trigonal SnPbS2 (P-3m1) by HSE06 → electronic DOS in a window of about ±0.4 eV centered on the Fermi energy 0.046 states/eV per atom, frequency of the highest optical mode at Γ in the computed cell 236.2 cm⁻¹
orthorhombic YWC2 (Pnma), sulfur on the carbon site (next to 2 W), 1 in 16 by HSE06 → electronic DOS in a window of about ±0.4 eV centered on the Fermi energy 0.247 states/eV per atom
Zr8ZnCd3O2 (P1) by r2SCAN → electronic DOS in a window of about ±0.4 eV centered on the Fermi energy 0.747 states/eV per atom, Zr4Zn2O–Zr4Cd2O mixing energy (C2/m endmembers as reference) 15.00 meV per atom
YScGa (P4/nmm) by HSE06 → electronic DOS in a window of about ±0.4 eV centered on the Fermi energy 0.789 states/eV per atom
orthorhombic TiNb12Al3 (Pmmm), neutral vacant niobium site (site 2 of 5), 32-atom cell by r2SCAN+D3(BJ) → electronic DOS in a window of about ±0.4 eV centered on the Fermi energy 0.961 states/eV per atom
monoclinic In6GaN2As5 (Cm), titanium on the indium site (site 2 of 6), 1 in 18 by PBEsol (remark: doubtful: it relaxed to a cell whose proportions differ from the given one's by over 8%) → electronic DOS in a window of about ±0.4 eV centered on the Fermi energy 0.169 states/eV per atom, spin polarization around the Fermi energy 7.09 %, M_tot per cell 0.194 μ_B, maximum spin magnetic moment on a single atom 0.146 μ_B
BaOsO3 (Pm-3m), neutral Os vacancy, 35-atom cell by rMS-RPBEl → electronic DOS in a window of about ±0.4 eV centered on the Fermi energy 0.591 states/eV per atom, spin polarization around the Fermi energy 4.62 %, M_tot per cell 2.628 μ_B, maximum spin magnetic moment on a single atom 0.282 μ_B
rhombohedral LiIrBi2O6 (R3), silicon on the bismuth site (site 2 of 2), 1 in 6 by PBEsol → electronic DOS in a window of about ±0.4 eV centered on the Fermi energy 0.445 states/eV per atom
D022 NbPd3, tantalum on the niobium site, 1 in 9 by r2SCAN → electronic DOS in a window of about ±0.4 eV centered on the Fermi energy 0.465 states/eV per atom
La2Ni3AuAs4 (P-4m2), neutral H interstitial, 30-atom cell by r2SCAN → electronic DOS in a window of about ±0.4 eV centered on the Fermi energy 0.417 states/eV per atom
rhombohedral Hf3Ti5N8 (R-3m), oxygen on the nitrogen site (site 3 of 4), 12.5% O by r2SCAN → electronic DOS in a window of about ±0.4 eV centered on the Fermi energy 0.398 states/eV per atom
orthorhombic W4CoCuAl10 (Pmmm), germanium on the aluminum site (next to 6 Al, 1 Co, 1 Cu and 4 W), 10% Ge by AM05 → electronic DOS in a window of about ±0.4 eV centered on the Fermi energy 0.433 states/eV per atom, spin polarization around the Fermi energy -34.32 %, M_tot per cell 1.228 μ_B, maximum spin magnetic moment on a single atom 1.085 μ_B